r²SCAN gives Zr3Pd2Ga4 [C2/m] a unscreened plasma energy of free electrons of 2.92 eV, a least unscreened plasma energy over polarisations of 2.39 eV, a lowest plasmon of 15.73 eV, a sunlight absorbed by an opaque piece of 45 %, a daylight through a 10 nm film of 25 % and a width of hyperbolic range of 0.00 eV.

r²SCAN gives Ga1 In1 Pd2 Sr1 [P4/nmm, #129] a unscreened plasma energy of free electrons of 5.17 eV, a least unscreened plasma energy over polarisations of 4.37 eV, a lowest plasmon of 11.26 eV, a plasmonic quality −ε1/ε2 at 633 nm of 1.3, a sunlight absorbed by an opaque piece of 28 % and a daylight through a 10 nm film of 43 %.

r²SCAN predicts that La1 Ni1 Si3 [I4mm, #107] has a unscreened plasma energy of free electrons of 4.54 eV, a least unscreened plasma energy over polarisations of 2.48 eV, a lowest plasmon of 15.85 eV, a sunlight absorbed by an opaque piece of 41 %, a daylight through a 10 nm film of 18 % and a width of hyperbolic range of 0.00 eV.

r²SCAN predicts that Ag1 F2 O2 Sr2 [I4/mmm, #139] has a unscreened plasma energy of free electrons of 3.40 eV, a least unscreened plasma energy over polarisations of 0.00 eV, a lowest plasmon of 2.16 eV, an interband onset of 3.33 eV, a width of clear window above plasmon of 1.16 eV and a sunlight absorbed by an opaque piece of 58 %.

r²SCAN predicts that VRh6Pt5 [Cmmm] has a unscreened plasma energy of free electrons of 5.33 eV, a least unscreened plasma energy over polarisations of 4.81 eV, a plasmonic quality −ε1/ε2 at 633 nm of 0.88, a sunlight absorbed by an opaque piece of 20 %, a daylight through a 10 nm film of 11 % and a width of hyperbolic range of 0.00 eV.

r²SCAN predicts that Hf1 Sc1 Sn4 [Amm2, #38] has a unscreened plasma energy of free electrons of 3.96 eV, a least unscreened plasma energy over polarisations of 2.95 eV, a lowest plasmon of 14.74 eV, a sunlight absorbed by an opaque piece of 39 %, a daylight through a 10 nm film of 18 % and a width of hyperbolic range of 0.00 eV.

r²SCAN gives C5 Zr6 [C2/m, #12] a unscreened plasma energy of free electrons of 3.53 eV, a least unscreened plasma energy over polarisations of 3.20 eV, a lowest plasmon of 19.64 eV, a sunlight absorbed by an opaque piece of 54 %, a daylight through a 10 nm film of 29 % and a width of hyperbolic range of 0.00 eV.

r²SCAN predicts that BaPtInSn2 [Imm2] has a unscreened plasma energy of free electrons of 4.02 eV, a least unscreened plasma energy over polarisations of 3.72 eV, a lowest plasmon of 11.59 eV, a plasmonic quality −ε1/ε2 at 633 nm of 0.08, a sunlight absorbed by an opaque piece of 41 % and a daylight through a 10 nm film of 26 %.

r²SCAN gives Cu1 Ga2 Sr2 Zn1 [Ibam, #72] a unscreened plasma energy of free electrons of 3.76 eV, a least unscreened plasma energy over polarisations of 1.51 eV, a lowest plasmon of 11.21 eV, a plasmonic quality −ε1/ε2 at 633 nm of 0.16, a sunlight absorbed by an opaque piece of 41 % and a daylight through a 10 nm film of 25 %.

r²SCAN gives P1 Pt6 Y2 [R-3m, #166] a unscreened plasma energy of free electrons of 4.52 eV, a least unscreened plasma energy over polarisations of 3.95 eV, a plasmonic quality −ε1/ε2 at 633 nm of 0.17, a sunlight absorbed by an opaque piece of 38 %, a daylight through a 10 nm film of 20 % and a width of hyperbolic range of 0.00 eV.

r²SCAN gives Hf4 In1 Zn3 [Pmmm, #47] a unscreened plasma energy of free electrons of 3.73 eV, a least unscreened plasma energy over polarisations of 3.18 eV, a lowest plasmon of 14.69 eV, a plasmonic quality −ε1/ε2 at 633 nm of 0.01, a sunlight absorbed by an opaque piece of 43 % and a daylight through a 10 nm film of 28 %.

r²SCAN gives Bi1 Mg2 S1 [R-3m, #166] a unscreened plasma energy of free electrons of 5.04 eV, a least unscreened plasma energy over polarisations of 0.49 eV, a lowest plasmon of 15.84 eV, a sunlight absorbed by an opaque piece of 50 % and a width of hyperbolic range of 1.11 eV.

r²SCAN predicts that Au1 In1 Mg1 [P-62m, #189] has a unscreened plasma energy of free electrons of 6.55 eV, a least unscreened plasma energy over polarisations of 6.40 eV, a lowest plasmon of 10.25 eV, a plasmonic quality −ε1/ε2 at 633 nm of 1.2, a sunlight absorbed by an opaque piece of 20 % and a daylight through a 10 nm film of 20 %.

r²SCAN predicts that Al1 Ga1 Zn1 Zr1 [Pmmm, #47] has a unscreened plasma energy of free electrons of 5.73 eV, a least unscreened plasma energy over polarisations of 5.62 eV, a lowest plasmon of 15.69 eV, a sunlight absorbed by an opaque piece of 46 %, a daylight through a 10 nm film of 19 % and a width of hyperbolic range of 0.00 eV.

r²SCAN gives Zn4Ga3Al [C2/m] a unscreened plasma energy of free electrons of 7.07 eV, a least unscreened plasma energy over polarisations of 6.41 eV, a lowest plasmon of 13.35 eV, a plasmonic quality −ε1/ε2 at 633 nm of 0.91, a sunlight absorbed by an opaque piece of 20 % and a daylight through a 10 nm film of 9 %.

r²SCAN predicts that Al1 Au1 Pt2 [P4/mmm, #123] has a unscreened plasma energy of free electrons of 2.63 eV, a least unscreened plasma energy over polarisations of 2.51 eV, a lowest plasmon of 16.68 eV, a plasmonic quality −ε1/ε2 at 633 nm of 0.24, a sunlight absorbed by an opaque piece of 39 % and a daylight through a 10 nm film of 16 %.